1. Magnéli phase V$_6$O$_{11}$: HSE06 conventional cell volume 341.4 Å³, number of formula units Z 2, volume per atom 10.04 Å³
2. monoclinic PdHfTe$_2$ (#14): r2SCAN+rVV10 cell volume V (16 atoms) 429.8 Å³